crystal, symmetry, functional, hyperbolic window width [eV], interband ε_2 averaged over 800–2500 nm
TaCu4Zn5, P4/mmm, DFT-r2SCAN, 0.00, 44
Y3Zn9In2, Immm, DFT-r2SCAN, 0.00, 45
Ca2Au5Al2, P4/mmm, DFT-r2SCAN, 0.00, 41
Ni2Si, Cmcm, DFT-r2SCAN, 0.00, 42
Ag4GaTe5, I4/m, r2SCAN+rVV10, 0.00, 30
DyNiSn, P-62m, DFT-r2SCAN, 0.00, 25
PdPt2Sn4, R-3m, DFT-r2SCAN, 0.00, 32
MoRh6Ga, P4/mmm, DFT-r2SCAN, 0.00, 67
HoGa3, P63/mmc, DFT-r2SCAN, 0.00, 69
Ti3NbAu2C2, P3m1, DFT-r2SCAN, 0.00, 49
CoRhTe6, R-3, DFT-r2SCAN, 0.00, 42
Hf3Ru2Au, P4/mmm, DFT-r2SCAN, 0.00, 32